Simulation summary

* Co₃CrSe₄ (space group P4̄3m, No. 215): r2SCAN Vzz at the Co nucleus -5.66 ×10²¹ V/m², ηQ(Co) 0.63, size of the Co NMR quadrupolar coupling CQ 57.5 MHz, highest nuclear quadrupole resonance frequency of cobalt 11.8 MHz, Vzz at the Cr nucleus 1.62 ×10²¹ V/m², ηQ(Cr) 0.17
* ScAl₃As₄S₁₆ (space group I4̄, No. 82): PET-OMat-S (machine-learned potential) formation energy from the elements -0.46 eV atom⁻¹